{"compound": "WMoPd4", "space_group": "P4/mmm, no. 123", "method": "EAM (force field)", "unit cell volume [Å³]": 95.62, "number of formula units Z": 1}
{"compound": "SrPb2Hf3O9", "space_group": "Cmmm, no. 65", "method": "r2SCAN meta-GGA", "unit cell volume [Å³]": 417.8, "number of formula units Z": 2}
{"compound": "Pd3Tl4Pb2", "space_group": "P6/mmm, no. 191", "method": "r2SCAN meta-GGA", "unit cell volume [Å³]": 219.1, "number of formula units Z": 1}
{"compound": "BFO", "space_group": "Cm, no. 8", "method": "r2SCAN+U", "unit cell volume (20 atoms) [Å³]": 296.4}
{"compound": "Tl7InS4", "space_group": "P3m1", "method": "HSE06 hybrid DFT", "unit cell volume (Z = 1) [Å³]": 384.8}
{"compound": "SrMg6Cu2", "space_group": "P4/mmm", "method": "r2SCAN meta-GGA", "unit cell volume [Å³]": 200.4, "number of atoms in the cell": 9}
{"compound": "L10 FeNi", "method": "DFT (PBEsol)", "unit cell volume [Å³]": 21.57, "number of atoms in the cell": 2}
{"compound": "NbRuCu4", "space_group": "F-43m, no. 216", "method": "r2SCAN+rVV10", "unit cell volume [Å³]": 299.7, "number of formula units Z": 4}
{"compound": "CuHg2TlTe4", "space_group": "Cm", "method": "MACE-MPA-0 (machine-learned potential)", "unit cell volume [Å³]": 554.1, "number of atoms in the cell": 16}
{"compound": "Ca3Ga4Al5", "space_group": "P4/mmm, no. 123", "method": "r2SCAN meta-GGA", "unit cell volume (Z = 1) [Å³]": 235.2}
{"compound": "Bi", "space_group": "C2/m", "method": "r2SCAN+rVV10", "unit cell volume [Å³]": 132.8, "number of atoms in the cell": 4}
{"compound": "Ti5Nb5Ge6", "space_group": "Amm2, no. 38", "method": "DFT (PBEsol)", "unit cell volume (Z = 2) [Å³]": 525.3, "volume per atom [Å³]": 16.42}
{"compound": "AsSe2S3F", "space_group": "P1, no. 1", "method": "BEEF-vdW", "remark": "doubtful: it relaxed to a cell whose proportions differ from the given one's by over 8%", "unit cell volume (7 atoms) [Å³]": 205.1}
{"compound": "ordered In0.6Al0.4N", "space_group": "Imm2, no. 44", "method": "r2SCAN meta-GGA", "unit cell volume [Å³]": 265.8, "number of atoms in the cell": 20}
{"compound": "Au3Sn4", "space_group": "C2/m", "method": "r2SCAN meta-GGA", "unit cell volume [Å³]": 336.1, "number of atoms in the cell": 14}
{"compound": "PbSnSSe", "space_group": "R3m, no. 160", "method": "PET-OMat-S (machine-learned potential)", "unit cell volume (hexagonal axes) [Å³]": 330.0, "number of atoms in the cell": 12}